DFT results

Within PET-OMAD-S (machine-learned potential), Al$_{8}$P$_{3}$Sb$_{5}$ (P3m1) is found to have a bulk modulus K of 60 GPa.
Ca3CdO4 (P4/mmm) was studied in r2SCAN+rVV10, where its bulk modulus K equals 127 GPa.
Within r2SCAN+rVV10, Cd$_{5}$In$_{2}$Se$_{8}$ (I$\bar{4}$m2) is found to have a bulk modulus K of 42 GPa.
CuLa$_{4}$Mn$_{3}$O$_{4}$P$_{3}$Te (P4/nmm) was studied in r²SCAN, where its bulk modulus K equals 78 GPa.
Within r2SCAN+U+rVV10, Br$_{2}$Fe$_{2}$O$_{5}$Sr$_{3}$ (I4/mmm) is found to have a bulk modulus K of 57 GPa.
body-centered cubic Li was studied in r2SCAN+D4, where its bulk modulus K equals 13 GPa. Experimentally, it has a bulk modulus of 11.6 GPa (300 K).
Within r²SCAN, ClLaO$_{4}$W (Pnma) is found to have a bulk modulus K of 76 GPa.
Within r²SCAN, AlO$_{4}$Sb (Cmmm) is found to have a bulk modulus K of 226 GPa.